Computed values

| Compound | Space group | Case | Method | Remark | Result |
|---|---|---|---|---|---|
| CdIr2S4 | No. 227 | - | DFT-r2SCAN | - | energy above hull 0.0 meV/atom; cohesive energy 4.49 eV/atom; density 7.76 g/cm³; formation energy with spin-orbit coupling -0.612 eV/atom |
| Fr2ZrW3O12 | No. 5 | H_i | r2SCAN with HSE06 band edges | further charges may be stable | transition level above valence band (+1/0) 3.46 eV; transition level below conduction band (+1/0) 0.92 eV |
| B3N2As | P3m1 | at 4 GPa | rev-vdW-DF2 | - | density of states within about 0.2 eV of the Fermi level 0.083 states/eV per atom |
| Ge0.5625Si0.4375/Si interface (substrate: Si0.25Ge0.75(110)) | - | - | HSE06 + SOC | - | electron barrier from the first layer into the second -0.348 eV; hole barrier from the first layer into the second 0.300 eV; calculated first layer's gap 0.958 eV; calculated second layer's gap 0.909 eV |
| TiNb2TaC4 | No. 123 | V_C[0] (next to 4 Nb and 2 Ta), 32-atom supercell | DFT-PBEsol | - | density of states within about 0.4 eV of the Fermi level 0.327 states/eV per atom |
| Mn2TiSn | No. 225 | double counting: fixed, bands: r2scan, kelvin: 600 | r2SCAN+DMFT at 600 K with a fixed double counting | - | magnetic ions' share of the states at the poorer edge of the gap by DMFT, taken as 0 if there is no gap or a wide band sets it 0.00 % |
| C16H12F3NO4 | No. 2 | - | r2SCAN+rVV10 | - | nearest neighbours (H–O) 1.02 Å; nearest neighbours (H–N) 1.05 Å; nearest neighbours (C–H) 1.08 Å; nearest neighbours (C–O) 1.22 Å; nearest neighbours (C–F) 1.34 Å; nearest neighbours (C–C) 1.35 Å |
| Ge3S5Se | Cm | - | r2SCAN+D3(BJ) | - | formation energy -0.32 eV/atom |